{"compound": "SrZnSe2", "space_group": "I-42d", "method": "G0W0 from r²SCAN (with r²SCAN's spin-orbit coupling added)", "calculated G0W0+SOC direct band gap [eV]": 2.66, "calculated difference between the direct and fundamental band gaps (G0W0+SOC) [eV]": 0.00}
{"compound": "BeAl2SiN4", "space_group": "Pmn21", "method": "G0W0 from r²SCAN", "calculated G0W0+SOC direct band gap [eV]": 7.26, "calculated difference between the direct and fundamental band gaps (G0W0+SOC) [eV]": 0.02}
{"compound": "InAl3Sb4", "space_group": "P-43m", "method": "G0W0 from r²SCAN (with r²SCAN's spin-orbit coupling added)", "calculated G0W0+SOC direct band gap [eV]": 1.48, "calculated difference between the direct and fundamental band gaps (G0W0+SOC) [eV]": 0.02}
{"compound": "Mg3CdSe4", "space_group": "Pmn21", "method": "G0W0 from r²SCAN (with r²SCAN's spin-orbit coupling added)", "calculated G0W0+SOC direct band gap [eV]": 3.76, "calculated difference between the direct and fundamental band gaps (G0W0+SOC) [eV]": 0.00}
{"compound": "PbHfTi2O8", "space_group": "C2/c", "method": "G0W0 from r²SCAN (with r²SCAN's spin-orbit coupling added)", "calculated G0W0+SOC direct band gap [eV]": 3.74, "calculated difference between the direct and fundamental band gaps (G0W0+SOC) [eV]": 0.04}
{"compound": "ZnTeO4", "space_group": "P2/c", "method": "G0W0 from r²SCAN (with r²SCAN's spin-orbit coupling added)", "calculated G0W0+SOC direct band gap [eV]": 3.51, "calculated difference between the direct and fundamental band gaps (G0W0+SOC) [eV]": 0.34}